{"formula": "orthorhombic BaSi2", "sg": "Pnma", "xc": "DFT (r2SCAN)", "mean Bader charge (Ba) [e]": 1.34, "mean Bader charge (Si) [e]": -0.67}
{"formula": "YNi2SbO6", "sg": "R3", "xc": "r²SCAN+U", "elastic constant (C11) [GPa]": 282, "elastic constant (C12) [GPa]": 140, "elastic constant (C13) [GPa]": 115, "elastic constant (C33) [GPa]": 241, "elastic constant (C44) [GPa]": 87.9, "elastic constant (C14) [GPa]": -5.7}
{"formula": "Ag2CdSiTe4", "sg": "I-42m", "xc": "r²SCAN+rVV10", "elastic constant (C11) [GPa]": 59.9, "elastic constant (C12) [GPa]": 42.1, "elastic constant (C13) [GPa]": 41.9, "elastic constant (C33) [GPa]": 59.0, "elastic constant (C44) [GPa]": 18.3, "elastic constant (C66) [GPa]": 20.0}
{"formula": "C2HgN2Se2", "sg": "P2_1/c", "case": "uniaxial strain ∥ [010]: -3%", "xc": "HSE06+D3", "volume [Å³ per atom]": 22.3}
{"formula": "TaZr2", "sg": "Cmmm", "xc": "PET-OMat-S (machine-learned potential)", "lowest optical phonon at the zone centre (negative if imaginary) [cm⁻¹]": -47.90}
{"formula": "Sr3Mg2Cu2As4", "sg": "P-3m1", "case": "C on As's site, site 2d at 1/3 2/3 0.61, in the growth that favours it most", "xc": "r²SCAN with HSE06 band edges", "formation energy with Fermi level at valence band top (charge 0) [eV]": 2.65, "formation energy with Fermi level at valence band top (charge -1) [eV]": 2.67}
{"formula": "Sr2In2O5", "sg": "C2/m", "xc": "DFT (r2SCAN)", "rms displacement along one axis at 298 K (Sr) [Å]": 0.079, "rms displacement along one axis at 298 K (In) [Å]": 0.069, "rms displacement along one axis at 298 K (O) [Å]": 0.086}
{"formula": "Ni12CuGa3", "sg": "P4/mmm", "xc": "DFT (r2SCAN)", "mean Bader charge (Ni) [e]": -0.12, "mean Bader charge (Cu) [e]": 0.04, "mean Bader charge (Ga) [e]": 0.46}
{"formula": "Y2ScSi2", "sg": "P4/mbm", "xc": "DFT (r2SCAN)", "states at the Fermi level per eV per atom of its element (Y 4d)": 0.58, "states at the Fermi level per eV per atom of its element (Sc 3d)": 0.93, "states at the Fermi level per eV per atom of its element (Si 3p)": 0.16}
{"formula": "La3MgAlS7", "sg": "P6_3", "xc": "DFT (r2SCAN)", "rms displacement along one axis at 0 K (La) [Å]": 0.038, "rms displacement along one axis at 0 K (Mg) [Å]": 0.056, "rms displacement along one axis at 0 K (Al) [Å]": 0.051, "rms displacement along one axis at 0 K (S) [Å]": 0.052}
{"formula": "LiB13C2", "sg": "Imma", "xc": "DFT (r2SCAN)", "volume [Å³ per atom]": 7.7}
{"formula": "YBiTe3", "sg": "R3m", "case": "temp. 300 K", "xc": "r²SCAN+rVV10", "median speed (heat carriers along the best direction) [km/s]": 1.1, "median lifetime (heat carriers along the best direction) [ps]": 21}